First-principles data

r2SCAN predicts that Ag$_{2}$HgGeSe$_{2}$S$_{2}$ in C2, monoclinic has a total spin moment of 0.00 μB per formula unit.
r2SCAN predicts that Ba$_{3}$SnTe in Pnma, orthorhombic has a total spin moment of 0.00 μB per formula unit.